{"formula": "Sc-Mg-Rh-Pd compound Sc₄MgRh₂Pd", "sg": "R3̄m", "xc": "r²SCAN", "states at the Fermi level per eV per atom of its element (Sc 3d)": 0.59, "states at the Fermi level per eV per atom of its element (Rh 4d)": 0.41, "states at the Fermi level per eV per atom of its element (Pd 4d)": 0.26}
{"formula": "Mn2CoAl3", "sg": "P4/mmm", "xc": "r²SCAN", "quadrupole coupling size (Co) [MHz]": 16.2, "highest NQR line (Co) [MHz]": 3.46}